{"compound": "Nb2RuZn3", "space_group": "P63/mmc", "method": "DFT (r2SCAN)", "width of the hyperbolic region [eV]": 0.00, "interband ε_2 averaged over 800–2500 nm": 58}
{"compound": "Fr2Rh3O4", "space_group": "Fmmm", "method": "DFT (r2SCAN)", "width of the hyperbolic region [eV]": 0.88, "interband ε_2 averaged over 800–2500 nm": 4.3}